Computed values

GaIn8Ca2 [Cmmm, no. 65], Sn incorporated on the In sublattice (site 3 of 3), 1 in every 24 substituted by PET-MAD-S 1.6 (machine-learned potential) -> substitution energy 0.2 eV
Sn4ZnRh2 [R-3m, no. 166], Ga incorporated on the Zn sublattice, 1 in every 4 substituted by PET-OMat-S (machine-learned potential) -> substitution energy -0.2 eV
Rb2NbCl6 [Fm-3m], Bi substituting for Nb, 1 in 4 by vdW-DF3-opt1 -> substitution energy 1.4 eV
RhIrMoW [Pmmm, no. 47], Mn incorporated on the Rh sublattice, 1 in every 8 substituted by DFT-PBEsol -> substitution energy 0.9 eV
AlFe2Mn [I4/mmm, no. 139], Sn incorporated on the Mn sublattice, 1 in every 8 substituted by DFT-PBEsol -> substitution energy 1.0 eV
NbIr [P4/mmm], Mo substituting for Ir, 1 in 16 by PET-OMat-S (machine-learned potential) -> substitution energy 1.9 eV
Sr3Ca5 [Cmmm], Hf substituting for Ca (site 2 of 3), 1 in 20 by optB88-vdW (remark: doubtful: it includes the strain energy of another functional's geometry) -> substitution energy 1.9 eV
Al3Ga2N5 [Imm2, no. 44], Sn incorporated on the Al sublattice (site 2 of 2), 1 in every 15 substituted by DFT (LDA) (remark: doubtful: it includes the strain energy of another functional's geometry) -> substitution energy 5.4 eV
Ga6AsSb5 [C2, no. 5], Si incorporated on the Ga sublattice (next to 4 Sb), 1 in every 24 substituted by BEEF-vdW (remark: doubtful: it includes the strain energy of another functional's geometry) -> substitution energy 0.9 eV
MoTaN [P4/nmm, no. 129], Ag incorporated on the Ta sublattice, 1 in every 8 substituted by DFT-r2SCAN -> substitution energy 4.1 eV
Rh3Cr [Pm-3m, no. 221], Cd incorporated on the Rh sublattice, 1 in every 24 substituted by DFT-PBEsol -> substitution energy 1.0 eV
SnGe12Si3 [P3m1, no. 156], Sb incorporated on the Si sublattice (site 2 of 3), 1 in every 9 substituted by SevenNet-l3i5 (machine-learned potential) -> substitution energy 0.3 eV